Calculated properties

compound  space group  theory  remark  magnetic moment [μB/formula unit]
PtTiF7  C2/c  r2SCAN+rVV10  -  0.00
CrNb2O10Si  P-4, No. 81  r2SCAN+rVV10  -  0.00
Al2As4Cs2Si  P4_2/mcm, No. 132  r2SCAN+rVV10  -  0.00
Bi3SbTe6  P2_1/m, No. 11  HSE06  -  0.00
Co5Ir3  I-4m2, No. 119  PBEsol  another spin order may be lower  6.40
EuLiPSe4  Ama2, No. 40  vdW-DF3-opt2  in its own antiferromagnetic order  0.00
AgBiCa  Pnma, No. 62  r2SCAN+rVV10  -  0.00
Ti4Cr2In3C3  C2/c  r2SCAN  -  0.00